Ir3Te2Se4 (C2/m) by DFT-r2SCAN → average interband dielectric loss factor ε″ over the 800–2500 nm band 13
Ba3Ga2Sn4 (C2/m) by DFT-r2SCAN → average interband dielectric loss factor ε″ over the 800–2500 nm band 10